[PBE0] cubic NiSe2 (remark: in its own antiferromagnetic order): magnetic moment = 0.00 μB/formula unit
[r²SCAN] Ti2Nb intermetallic in #11: magnetic moment = 0.16 μB/formula unit
[r²SCAN] MnNi2Be intermetallic in #123: magnetic moment = 0.00 μB/formula unit
[r²SCAN] zirconium aluminum nitride (Zr5Al3N) in #193: magnetic moment = 0.00 μB/formula unit
[r²SCAN] silver magnesium platinum oxide (AgMgPt2O6) in #65: magnetic moment = 0.00 μB/formula unit
[r²SCAN] barium copper chromium fluoride (BaCuCrF7) in #5 (remark: other calculations of this phase find no net moment): magnetic moment = 2.0 μB/formula unit
[r2SCAN+rVV10] cesium calcium plutonium bromide (Cs2CaPuBr6) in #225: magnetic moment = 6.0 μB/formula unit
[r2SCAN+rVV10] Cu2HgSnTe4 in I-4: magnetic moment = 0.00 μB/formula unit